Calculated properties

compound	space group	theory	remark	result
BaPd2Sb2	I4/mmm	r2SCAN+rVV10	has imaginary modes	most imaginary phonon frequency -37 cm-1; highest phonon frequency 166 cm-1
LaGaF6	Fm-3m, cubic	r2SCAN	has imaginary modes	most imaginary phonon frequency -28 cm-1; highest phonon frequency 626 cm-1
Zr3SnO8	I-42m, tetragonal	r2SCAN	has imaginary modes	most imaginary phonon frequency -38 cm-1; highest phonon frequency 749 cm-1; highest longitudinal phonon frequency at gamma 746 cm-1
LaAs3O9	C2221, orthorhombic	r2SCAN	has imaginary modes	most imaginary phonon frequency -26 cm-1; highest phonon frequency 1034 cm-1; highest longitudinal phonon frequency at gamma 1027 cm-1
Li3Nb4O12	P1, triclinic	r2SCAN	has imaginary modes	most imaginary phonon frequency -18 cm-1
Ag2TiTe3O12	C2/m, monoclinic	r2SCAN	has imaginary modes	most imaginary phonon frequency -11 cm-1; highest phonon frequency 890 cm-1
yttrium(III) fluoride	P63cm, hexagonal	r2SCAN	has imaginary modes	most imaginary phonon frequency -51 cm-1; highest phonon frequency 505 cm-1; highest longitudinal phonon frequency at gamma 505 cm-1
antimony sulphoiodide	Pnma, orthorhombic	r2SCAN+rVV10	has imaginary modes	most imaginary phonon frequency -9 cm-1; highest phonon frequency 326 cm-1; highest longitudinal phonon frequency at gamma 326 cm-1
cubic perovskite silver metaniobate	-	r2SCAN	has imaginary modes	most imaginary phonon frequency -191 cm-1; highest phonon frequency 933 cm-1; highest longitudinal phonon frequency at gamma 800 cm-1
AlTiVO6	P42nm	r2SCAN	has imaginary modes	most imaginary phonon frequency -196 cm-1; highest phonon frequency 839 cm-1
BiMoO4	Pnc2	r2SCAN+U	has imaginary modes	most imaginary phonon frequency -28 cm-1; highest phonon frequency 812 cm-1; highest longitudinal phonon frequency at gamma 773 cm-1
Li3RhH6	Pnma, orthorhombic	r2SCAN	has imaginary modes	most imaginary phonon frequency -194 cm-1; highest phonon frequency 2111 cm-1; highest longitudinal phonon frequency at gamma 2110 cm-1
CuSiO3	Pmma	r2SCAN+rVV10	has imaginary modes	most imaginary phonon frequency -14 cm-1; highest phonon frequency 1085 cm-1
zirconium(III) bromide	P63/mcm, hexagonal	r2SCAN+rVV10	has imaginary modes	most imaginary phonon frequency -130 cm-1
CH5MnO4P	Pnma, orthorhombic	r2SCAN+rVV10	has imaginary modes	most imaginary phonon frequency -41 cm-1; highest phonon frequency 3640 cm-1; highest longitudinal phonon frequency at gamma 3640 cm-1
BaZnF6	R-3m	r2SCAN	has imaginary modes	most imaginary phonon frequency -46 cm-1
BaCo(CO3)2	P-1, triclinic	r2SCAN+U	has imaginary modes	most imaginary phonon frequency -46 cm-1; highest phonon frequency 1550 cm-1; highest longitudinal phonon frequency at gamma 1550 cm-1